Computed values

InGaSnO5 [P2/m, no. 10], conduction-band electrons | HSE06 with spin–orbit coupling | S (900 K, doping 1e+18 cm⁻³) -466 μV/K | S (900 K, doping 1e+19 cm⁻³) -272 μV/K | S (900 K, doping 1e+20 cm⁻³) -106 μV/K
Sc3FeO [Pm-3m, no. 221], -0.5% equibiaxial strain in (111) | r2SCAN meta-GGA | cell length a 4.342 Å | mass density 4.194 g/cm3 | average nearest-neighbour interatomic distance 2.349 Å | min. O–1NN distance 2.171 Å | longest O–X distance (X = first-shell neighbor) 2.171 Å | strain along the (111) plane normal 0.316 %